Simulation summary

LiBeP (P4/nmm) / r²SCAN / electronic permittivity 7.49 / lowest optical vibration at Γ 206 cm⁻¹ / highest vibration at Γ, with the longitudinal shift 638 cm⁻¹ / polar coupling factor 1/ε∞ − 1/ε0 0.0648
beta-vanadium(V) oxide (P2_1/m) / r²SCAN / electronic permittivity 5.83 / lowest optical vibration 89 cm⁻¹ / highest vibration at Γ, with the longitudinal shift 1123 cm⁻¹ / largest principal refractive index 2.67 / largest principal Born charge of V 7.28 e [lab value: V2O5 (Pmmn): electronic permittivity 4]
Lu2TeS2 (R-3m) / r²SCAN / electronic permittivity 5.95 / lowest optical vibration 47 cm⁻¹ / top vibration frequency 312 cm⁻¹
uranyl metavanadate (Pban) / r²SCAN / electronic permittivity 6.46
sodium hydroxide (Pbcm) / HSE06 / electronic permittivity 2.24 / lowest optical vibration at Γ 96 cm⁻¹ / highest vibration at Γ, with the longitudinal shift 3808 cm⁻¹
LaBi3S6 (P2_1/m) / r²SCAN / electronic permittivity 10.18
Na2LiAlF6 (Fm-3m) / r²SCAN / electronic permittivity 1.90
RbB2F7 (Cm) / r²SCAN / electronic permittivity 1.81
LiRaF3 (P6_3/mmc) / r²SCAN / electronic permittivity 2.54 / lowest optical vibration at Γ 51 cm⁻¹ / highest vibration at Γ, with the longitudinal shift 492 cm⁻¹
PaPtIn (F-43m) / r²SCAN / electronic permittivity 42.29 / lowest optical vibration at Γ 117 cm⁻¹ / top vibration frequency 142 cm⁻¹
CuBe4As3 (Ibca) / r²SCAN / electronic permittivity 11.19 / lowest optical vibration at Γ 64 cm⁻¹ / highest vibration at Γ, with the longitudinal shift 572 cm⁻¹
scandium iodate (R-3) / r²SCAN / electronic permittivity 3.98
rubidium aluminate (Fd-3m) / r²SCAN / electronic permittivity 2.66 / lowest optical vibration at Γ -130 cm⁻¹ / highest vibration at Γ, with the longitudinal shift 991 cm⁻¹
TlHgTaF6 (F-43m) / r²SCAN / electronic permittivity 2.40 / lowest optical vibration at Γ 31 cm⁻¹ / highest vibration at Γ, with the longitudinal shift 685 cm⁻¹
LiSrN (Pnma) / r²SCAN / electronic permittivity 5.73
AlOs(CN)5 (Imm2) / r²SCAN / electronic permittivity 2.96